crystal  space group  theory  plasma frequency [eV]  rms Fermi velocity [×10⁵ m/s]  resistivity times mean free path [×10⁻¹⁶ Ω m²]  lowest plasma frequency [eV]  highest plasma frequency [eV]  resistivity times mean free path along best axis [×10⁻¹⁶ Ω m²]
GaCu$_{3}$Ca$_{3}$  C2/m, monoclinic  r²SCAN  3.25  3.88  20.1  2.22  3.85  14.7
NpEu$_{3}$O$_{7}$  P$\bar{1}$, triclinic  r²SCAN  0.30  0.21  127  0.20  0.36  93.3